r2SCAN gives the B2 C1 Ni2 Th1(001) surface (No. 139) (B termination above 2 Ni) a work function of 5.50 eV.
r2SCAN predicts that the (110) surface of Mg3Cr2Al18 (Fd-3m) (ending in 5 Al over 2 Al) has a work function of 4.21 eV.
r2SCAN gives the Cu1 In5(100) surface (No. 140) (7.0 Å thick film) a work function of 4.09 eV.
r2SCAN gives the Al3 Ru1(111) surface (No. 221) a work function of 4.29 eV.
r2SCAN predicts that the Ho2 Th1(101) surface (No. 71) has a work function of 3.62 eV.
r2SCAN predicts that the (11-2) surface of V5Pt (C2/m) has a work function of 4.62 eV.
r2SCAN gives the Heusler ScAu$_2$Al(331) surface a work function of 4.33 eV.
r2SCAN gives a (010) slab of Al4 Co1 Ti1 (≈10-Å-thick layer with the outermost Al substituted by Pt, indices in the ordered crystal's lattice basis) a work function of 4.58 eV.
HSE06 gives the Ag1 Al3 Ga4(010) surface (No. 12) (5.8 Å thick film) (remark: doubtful: the cells may differ in a second way, such as a distortion that only some of them made, so their differences needn't come from the stated change) a work function of 4.28 eV.
r2SCAN predicts that the Cu1 Dy1 Si1(10$\bar{1}$2) surface (No. 194) (CuSi termination above 2 Dy) has a work function of 3.22 eV.
PBEsol gives the (10-10) surface of AgCuNiSn (R-3m) (6.3 Å film) a work function of 4.56 eV.
r2SCAN predicts that the Cu1 La1 Mg4(11$\bar{2}$0) surface (No. 189) (Mg termination above 2 Mg) has a work function of 3.42 eV.
r2SCAN predicts that the Fe1 Ni1 P1(0001) surface (No. 189) (Fe$_3$P termination above Ni$_3$P$_2$) has a work function of 4.35 eV.
r2SCAN+rVV10 predicts that the (310) surface of La5ZnTe4 (I4/m) (ending in La5ZnTe4 over La5ZnTe4) has a work function of 3.04 eV.
r2SCAN predicts that a (110) film of TiMo2 (about 11 Å thick, with Al for the outermost Ti) has a work function of 4.47 eV.
r2SCAN gives the hexagonal dimanganese phosphide(0001) surface (Mn$_3$P termination above Mn$_3$P$_2$) a work function of 3.52 eV.
r2SCAN gives the Ir2 La1 Mg5(010) surface (No. 71) (2 Mg termination above LaMgIr$_2$) a work function of 3.34 eV.
r2SCAN gives the thorium(IV) carbide(011) surface (No. 63) a work function of 3.13 eV.
r2SCAN predicts that the Heusler Ru$_2$TiSn(110) surface (No. 225) (Ru$_2$TiSn termination above Ru$_2$TiSn) has a work function of 4.36 eV.
r2SCAN+rVV10 gives the F5 O2 Pd1(013) surface (No. 1) (F (out of F5 O2 Pd1) termination above PdF4 (out of F5 O2 Pd1) and F5 O2 Pd1) (remark: The work function lies outside the usual range, so it may be wrong) a work function of 9.68 eV.
WC predicts that the Co1 Pd1(10$\bar{1}$0) surface (No. 164) (6.8 Å thick film) has a work function of 4.80 eV.
r2SCAN predicts that the Bi1 O2 Zr2(105) surface (No. 139) has a work function of 4.12 eV.
r2SCAN+rVV10 predicts that the Bi3 S3 Se1(001) surface (No. 11) (SeS termination above 2 Bi) has a work function of 3.44 eV.
HSE06 predicts that the Al2 Ni2 Zn1(0001) surface (No. 164) (9.7 Å thick film) (remark: doubtful) has a work function of 4.36 eV.